Crystal & Space group & Theory & Result \\
\hline
CsCl-type CoFe & - & PBEsol & conventional cell volume (2 atoms) 21.94 Å³ \\
Ca$_{2}$Ru$_{4}$Ge$_{2}$AsP & #38 & HSE06 & unit-cell volume 346.2 Å³; number of formula units Z 2 \\
W$_{2}$MoN$_{3}$ & #8 & PBE & unit cell volume 123.6 Å³; number of formula units Z 2 \\
LiSbTe$_{2}$ & #166 & rSCAN & conventional cell volume (hexagonal axes, Z = 3) 344.6 Å³ \\
CuMnP$_{2}$S$_{6}$ & #5 & r2SCAN+rVV10 & volume of the conventional unit cell 394.4 Å³; number of atoms in the cell 20 \\
Mo2ZrVSe8 & Pmm2 & rVV10 & cell volume V (Z = 1) 266.2 Å³; volume per atom 22.19 Å³ \\
Zr$_{3}$Sc & #221 & r²SCAN & unit cell volume (Z = 1) 93.87 Å³ \\
monoclinic FeMoO3 & C2/m, no. 12 & HSE06 & cell volume V 231.8 Å³; number of formula units Z 4 \\
CsAuICl$_{2}$ & #69 & PBEsol & cell volume V (Z = 8) 1343 Å³ \\
ZnIn$_{2}$GeO$_{6}$ & #146 & LDA & unit cell volume (hexagonal axes, 30 atoms) 328.6 Å³; volume per atom 10.95 Å³ \\
PdCuIn & #156 & PET-OMat-S (machine-learned potential) & volume of the unit cell 48.73 Å³; number of atoms in the cell 3 \\
Mn2RuRh & P4/mmm & r²SCAN & cell volume (4 atoms) 54.56 Å³; volume per atom 13.64 Å³ \\
SnGe$_{2}$ & #164 & HSE12 & unit cell volume (Z = 2) 159.8 Å³ \\
K9HC13O(OH)8 & P1 & r2SCAN+rVV10 & volume of the unit cell (Z = 2) 996.0 Å³; volume per atom 12.45 Å³ \\
ScPdNiIn & #216 & optPBE-vdW & volume of the unit cell (16 atoms) 270.3 Å³; volume per atom 16.89 Å³ \\
ZnCdSn$_{2}$Sb$_{4}$ & #82 & GAM & unit cell volume (16 atoms) 583.2 Å³; volume per atom 36.45 Å³ \\
Cd5SSeTe3 & R3m & optB88-vdW & unit-cell volume (hexagonal axes) 972.4 Å³; number of formula units Z 3; volume per atom 32.41 Å³ \\
MnSiO3 & P21/c & PBE0 & volume of the conventional unit cell (40 atoms) 469.2 Å³ \\
Sc$_{2}$Bi$_{2}$Sb$_{2}$Te$_{9}$ & #8 & rev-vdW-DF2 & cell volume (Z = 2) 982.7 Å³ \\
AlIn$_{3}$Ga$_{4}$As$_{8}$ & #156 & PET-MAD-S 1.6 (machine-learned potential) & cell volume 398.7 Å³; number of atoms in the cell 16 \\
HfTi$_{2}$PdN & #123 & r²SCAN & cell volume 73.55 Å³; number of atoms in the cell 5 \\
MnCrO$_{4}$ & #14 & r2SCAN+U & volume of the unit cell 300.7 Å³; number of formula units Z 4 \\
NaAu$_{3}$TiSe$_{4}$ & #215 & r2SCAN+rVV10 & volume of the conventional unit cell (9 atoms) 228.6 Å³ \\
VMoO5 & Ama2 & r²SCAN & unit cell volume (28 atoms) 576.0 Å³ \\
WTeO$_{6}$ & #225 & PBE & conventional cell volume (Z = 4) 455.5 Å³; volume per atom 14.23 Å³ \\
In2GaP2As & I-4m2 & HSE06 & cell volume V (12 atoms) 296.3 Å³ \\
Cu$_{5}$O$_{6}$ & #12 & r2SCAN+rVV10 & conventional cell volume 227.5 Å³; number of formula units Z 2 \\
Ag$_{7}$Au$_{2}$ & #139 & EAM (force field) & cell volume V (18 atoms) 304.9 Å³; volume per atom 16.94 Å³ \\
BaZr$_{2}$O$_{5}$ & #12 & PBE & unit cell volume (48 atoms) 757.3 Å³ \\
TiPtSiGe & #26 & r²SCAN & cell volume (Z = 2) 128.8 Å³; volume per atom 16.10 Å³ \\
CsRb$_{3}$Sr$_{2}$Ca$_{2}$As$_{4}$ & #42 & PET-OMat-S (machine-learned potential) & unit cell volume 1857 Å³; number of atoms in the cell 48; volume per atom 38.69 Å³ \\
ScCu$_{5}$ & #216 & r²SCAN & unit cell volume (Z = 4) 317.8 Å³; volume per atom 13.24 Å³ \\